Simulation summary

rhombohedral Ir$_{2}$(SO$_{4}$)$_{3}$ (space group R$\bar{3}$) was studied in DFT-HSE06, where its calculated smallest direct gap equals 3.98 eV, its calculated band gap in the presence of spin-orbit coupling equals 3.84 eV and its calculated direct gap E$_{g}$,dir with spin-orbit coupling included equals 3.92 eV.
Mg4Se3S (space group Pmn21) was studied in r²SCAN+rVV10, where its square root of the a-axis mean-square displacement of Mg at 298 K equals 0.119 Å, its √⟨u_b²⟩ of Mg at 298 K equals 0.120 Å, its root-mean-square displacement of magnesium along the c axis at 298 K equals 0.127 Å, its square root of the a-axis mean-square displacement of Se at 298 K equals 0.112 Å, its √⟨u_b²⟩ of Se at 298 K equals 0.113 Å and its root-mean-square displacement of selenium along the c axis at 298 K equals 0.117 Å.
Within r²SCAN shifted to the HSE06 gap, BaSrSi4 (space group Pnma) is found to have an index of refraction for a-polarized light (589 nm) of 3.96, a refractive index n$_{b}$ at 589 nm of 4.62 and a refractive index n$_{c}$ at 589 nm of 4.58.
Within r²SCAN, with independent particles, Fe9ZnGe2 (space group I4/mmm) is found to have a film k at 365 nm of 2.75 and a real part of the film's complex refractive index at 365 nm of 2.07.
Within r²SCAN+rVV10, tetragonal RbSrI$_{2}$Cl (space group P4/mmm) is found to have a ΔE$_{f}$ of -2.05 eV per atom.
Within DFT-r2SCAN, trigonal Ba$_{2}$RhSn$_{6}$ (space group P$\bar{3}$m1) is found to have a modulus of elasticity in shear of 25.3 GPa, a Young modulus of 62.4 GPa, a Poisson's ratio ν of 0.23, a density ρ of 7.08 g cm⁻³, a K of 37.3 GPa and a universal elastic anisotropy (A$_{U}$) of 0.19.
V12MoRu3 (space group P4/mmm) was studied in DFT-r2SCAN, where its ΔE$_{f}$ equals -0.28 eV per atom.
Within r²SCAN+rVV10 with HSE06 band edges, Pm-3m VTc(110) on Pbam Ca2SnO4(010) (remark: this method failed a lab check: a barrier's change between two metals on one substrate) is found to have an n-SBH of 0.48 eV and a p-SBH of 4.00 eV.
ZrTe$_{2}$ (0001) (P$\bar{3}$m1)/BaGeO$_{3}$ (001) (P2$_{1}$2$_{1}$2$_{1}$) was studied in r²SCAN+rVV10 (remark: this method failed a lab check: work of separation), where its W$_{sep}$ equals 0.306 J/m^2.
orthorhombic Rb$_{2}$GeAs$_{2}$ (space group Ibam) was studied in rev-vdW-DF2, where its m$_{e}$* equals 0.16 m_0.
monolayer GaS on Al(111) was studied in r²SCAN+rVV10, where its W$_{ad}$ (unrelaxed) equals 0.293 J/m^2, its height of the monolayer above the substrate surface equals 3.45 Å, its contact work function equals 4.14 eV and its sheet-induced vacuum level shift equals 0.0387 eV.
hexagonal LaIrGe (space group P6$_{3}$/mmc) was studied in DFT-r2SCAN, where its electric field gradient V$_{zz}$ at La equals -11.8 ×10²¹ V/m², its asymmetry parameter η of the La EFG tensor equals 0.00, its unsigned quadrupole coupling constant (QCC) of La equals 58.8 MHz, its highest-frequency La NQR line equals 12.6 MHz, its electric field gradient V$_{zz}$ at Ge equals 10.0 ×10²¹ V/m² and its asymmetry parameter η of the Ge EFG tensor equals 0.00.